First-principles data

r2SCAN+rVV10 predicts that Ir4 Li5 Rh1 (P-6m2, hexagonal) has a unit cell volume (Z = 1) of 131.1 Å³ and a volume per atom of 13.11 Å³. r2SCAN gives As4 Cd1 Ga4 S1 (R3m, rhombohedral) a unit cell volume (hexagonal axes, Z = 3) of 697.5 Å³ and a volume per atom of 23.25 Å³. r2SCAN gives HfGeO4 (P-421m) a unit cell volume (Z = 2) of 130.9 Å³. r2SCAN+rVV10 gives Mg1 Sb1 Zr1 (P4/nmm, tetragonal) a unit cell volume of 138.4 Å³ and a number of atoms in the cell of 6. r2SCAN gives O7 Rh2 Sr2 (Fd-3m, cubic) a unit cell volume of 1137 Å³ and a number of formula units Z of 8. PET-MAD-S 1.6 (machine-learned potential) gives Nb1 Ru2 Ti1 (Fm-3m, cubic) a unit cell volume (Z = 4) of 245.7 Å³. SevenNet-0 (machine-learned potential) gives A15 Cr3Ir a unit cell volume (Z = 2) of 100.9 Å³ and a volume per atom of 12.62 Å³. LC-ωPBE gives GaAl3P2As2 (Amm2) a unit cell volume of 334.8 Å³ and a number of formula units Z of 2.